scandium palladium gallium germanide Sc₂Pd₂Ga₃Ge (Cm) | r2SCAN | bulk modulus B0: 120 GPa
MgIr2Zn6 (R-3m) | r2SCAN | distance between nearest zinc atoms: 2.41 Å | Mg–Ir nearest-neighbor distance: 2.62 Å
a-ZrO₂-La₂O₃ (molar ratio 95.3:4.7) | r²SCAN+rVV10 (remark: a learned potential made the glass) | electronic contribution to the dielectric constant: 4.74 | ε(0): 24.9
D03 GaFe₃ (Fm3̄m), (110) facet, GaFe3 termination above GaFe3 | r2SCAN | mean of the two principal surface stresses (tension positive): 2.0 N/m
ordered CuGa₀.₅Al₀.₅O₂ (Imm2) | r2SCAN | lattice constant a: 2.904 Å | unit-cell edge length b: 22.72 Å | c: 5.043 Å
cesium titanium fluoride Cs₂TiF₆ (Fm3̄m), mobile electrons | r²SCAN+SOC (remark: The electrons are so heavy that they may hop rather than move in bands, which the calculation assumes) | thermoelectric power (TEP) at 900 K with doping of 1e+18 per cubic centimetre: -879 μV K⁻¹ | thermoelectric power (TEP) at 900 K with doping of 1e+19 per cubic centimetre: -681 μV K⁻¹ | thermoelectric power (TEP) at 900 K with doping of 1e+20 per cubic centimetre: -482 μV K⁻¹ | thermoelectric power (TEP) at 900 K with doping of 1e+21 per cubic centimetre: -282 μV K⁻¹
Nb₇HfC₆Si₂ (P3m1), P_C (site 2 of 6), doped with 4.17% phosphorus | r²SCAN+SOC | electronic density of states near the Fermi level (within about 0.4 eV): 0.388 states/eV per atom
V3Ni2Ir3 (Immm) | r2SCAN | mean atomic volume: 12.9 A^3/atom